[r2SCAN+rVV10] amorphous 82.4SiO₂·17.6Al₂O₃ (remark: a learned potential made the glass; this method failed its lab check; its conductivities tend to be low): harmonic (Allen-Feldman) thermal conductivity at 100 K = 0.466 W m-1 K-1, harmonic (Allen-Feldman) thermal conductivity at 150 K = 0.662 W m-1 K-1, harmonic (Allen-Feldman) thermal conductivity at 200 K = 0.800 W m-1 K-1, harmonic (Allen-Feldman) thermal conductivity at 250 K = 0.900 W m-1 K-1, harmonic (Allen-Feldman) thermal conductivity at 400 K = 1.08 W m-1 K-1, harmonic (Allen-Feldman) thermal conductivity at 500 K = 1.14 W m-1 K-1